{"compound": "V5Mo4Ni", "space_group": "P4/mmm", "method": "r²SCAN", "G [GPa]": 67.2, "Young's modulus of elasticity [GPa]": 183, "Poisson's coefficient ν": 0.36, "ρ [g cm⁻³]": 8.33, "bulk modulus −V(∂P/∂V) [GPa]": 225, "A^U": 0.97}